DFT results

Ni5PdSi3 (Amm2)
functional: r²SCAN
average distance from Ni to its 4 nearest neighbors: 2.378 Å